First-principles data

r²SCAN+rVV10 shifted to the HSE06 gap gives C7H6N2S3 (P21/c) a zero-frequency electronic refractive index of 2.14, an ε_∞ of 4.57, a n at 589 nm of 2.46, a Δn (long-wavelength limit) of 0.877, a 589 nm birefringence of 1.473 and a lowest photon energy with direct absorption coefficient α_dir ≥ 1 μm⁻¹ of 2.42 eV. r²SCAN+rVV10 gives the C-terminated WC(0001) (tungsten carbide type)/K(110) interface a reversible work per unit area to separate the interface into two free surfaces of 1.77 J/m2, an adhesion work (no more than twice the surface energy of the metal) of 0.265 J/m2, a wetting angle θ of 0 degrees and a film–substrate separation of 2.18 Å.